Calculations on FeAl2 (Fd-3m) (double counting: fixed, bands: r2scan, kelvin: 600) with r2SCAN+DMFT at 600 K with a fixed double counting yield a magnetic ions' share of the states at the poorer edge of the gap by DMFT, taken as 0 if there is no gap or a wide band sets it of 0.00 % and an electronic heat capacity coefficient by DMFT of 6.3 mJ/(mol K²).

With r²SCAN, we obtain for Ni3Cu3Zn2 (Pmmm) an energy above hull of 14 meV/atom, a cohesive energy of 3.69 eV/atom, a states at Fermi level of 0.39 per eV per atom, an unenhanced Sommerfeld coefficient of 7.28 mJ/(mol K²) and a density of 9.09 g/cm³.